At the GGA-PBE level, trigonal Ba₂OTe (P3m1, No. 156) shows a volume of the conventional unit cell of 161.7 Å³ and a number of atoms in the cell of 4.